Within DFT (PBEsol), ordered Mg₀.₁₂₅Hg₀.₈₇₅S₀.₂₅Te₀.₇₅ [Pm, #6] is found to have a cell volume V of 517.8 Å³ and a number of atoms in the cell of 16.
Mg3Zn2CdS3Se3 [P31m] was studied in r2SCAN meta-GGA, where its cell volume V equals 284.3 Å³ and its number of atoms in the cell equals 12.
Within r2SCAN+rVV10, GaB₂N₂Sb [Fmm2, #42] is found to have a cell volume V of 330.1 Å³ and a number of formula units Z of 4.
CrPd₆Cu₃ [P2₁/m, #11] was studied in r2SCAN meta-GGA, where its cell volume V equals 278.0 Å³ and its number of formula units Z equals 2.
Within rVV10, ReAg2Cl6 [R-3] (remark: not the ground state) is found to have a cell volume V (hexagonal axes) of 630.2 Å³ and a number of atoms in the cell of 27.
Within r2SCAN+rVV10, sulfur(IV) oxide [Aea2, #41] is found to have a cell volume V (12 atoms) of 203.5 Å³.
Within r2SCAN meta-GGA, Y2PdAg2 [I4/mmm] is found to have a cell volume V of 213.2 Å³, a number of formula units Z of 2 and a volume per atom of 21.32 Å³.
K₄ZnBeO₄ [I222, #23] was studied in r2SCAN meta-GGA, where its cell volume V (20 atoms) equals 305.6 Å³.